Crystal & Symmetry & Case & Functional & Remark & Result \\
\hline
Sn$_{2}$GeAsP$_{2}$ & Fmm2 & - & r²SCAN & - & interband ε$_{2}$ averaged over 800–2500 nm 12 \\
vanadium molybdenum tungsten oxide (V$_{2}$MoWO$_{10}$) & P-4 & - & rVV10 & not the ground state & VRH shear modulus G 30.90 GPa; isotropic Young's modulus in the Voigt–Reuss–Hill (VRH) scheme 70.59 GPa; frequency of the highest optical mode at Γ in the computed cell 947.1 cm^-1; largest local magnetic moment (spin contribution) 0.667 Bohr magnetons; E$_{mix}$ (ref. VMoO$_{5}$ and VWO$_{5}$, both P4/n) 0.171 meV per atom; polycrystalline Poisson's ratio ν (Hill average) 0.142 \\
Mg-Co-Ni compound Mg$_{4}$CoNi & F-43m & - & r²SCAN & - & bulk elastic modulus 63 GPa \\
Sr-Zn-Al compound Sr$_{2}$Zn$_{3}$Al$_{5}$ & P-4m2 & - & r²SCAN & - & average volume per atom 21 Å³/atom \\
Pr$_{4}$Si$_{2}$O$_{7}$Se$_{3}$ & I4$_{1}$/amd & - & r²SCAN & - & mean atoms-in-molecules (AIM) charge on Pr 2.12 e; mean atoms-in-molecules (AIM) charge on Si 3.31 e; mean atoms-in-molecules (AIM) charge on O -1.61 e; mean atoms-in-molecules (AIM) charge on Se -1.27 e \\
Ru-Co-Ni compound RuCo$_{3}$Ni$_{3}$ & R3m & - & PET-OMat-S (machine-learned potential) & - & bulk elastic modulus 188 GPa \\
1L-TeO$_{2}$/1L-phosphorene & - & - & r2SCAN+rVV10 with HSE06 band edges & this method failed a lab check: barrier for holes & valence band offset E$_{v}$(phosphorene) − E$_{v}$(TeO$_{2}$) 1.238 eV \\
Ce$_{2}$N$_{2}$Se & P-3m1 & - & r²SCAN & - & formation energy from the elements -1.9 eV/atom \\
Cr-Pt-Cu compound CrPt$_{6}$Cu$_{5}$ & Immm & - & r²SCAN & - & density of states at the Fermi level with spin-orbit coupling 0.62 per eV per atom; spin-orbit-corrected cohesive energy E$_{coh}$ 4.70 eV/atom \\
Ta3Cr & P4/mmm & - & r²SCAN & - & net spin moment 0.0 μB per atom \\
La2PdAu3Si4 & P-4m2 & - & r²SCAN & - & R at λ = 450 nm 51 %; R at λ = 550 nm 50 %; R at λ = 633 nm 49 %; R at λ = 650 nm 48 % \\
Heusler Ni$_{2}$HfAl & Fm-3m & $\mathrm{Ni_{i}}$ diffusion, path: the easiest that leads in all three directions & r2SCAN on a learned potential's paths & - & E$_{m}$ (3D) 0.12 eV \\
V-Ga-Sn compound VGaSn & Pnma & - & r²SCAN & - & magnitude of the V spin magnetic moment with spin-orbit coupling 1.64 Bohr magnetons \\
AgHgBr4 & C2/m & - & HSE & - & maximum absolute local magnetic moment on Ag (atomic-sphere integration) 0.31 Bohr magnetons; maximum absolute local magnetic moment on Br (atomic-sphere integration) 0.25 Bohr magnetons \\
barium tin oxide (BaSn$_{2}$O$_{3}$) & C2/c & - & r²SCAN & - & ω$_{max}$ 672 cm^-1; highest zone-center longitudinal optical phonon frequency 672 cm^-1 \\
Cd4OS3 & Pmn21 & - & r²SCAN & - & phonon free energy at 50 K 35 meV per atom; phonon free energy at 100 K 29 meV per atom; phonon free energy at 200 K 9 meV per atom; phonon free energy at 298 K -22 meV per atom; phonon free energy at 600 K -159 meV per atom; phonon free energy at 1000 K -400 meV per atom \\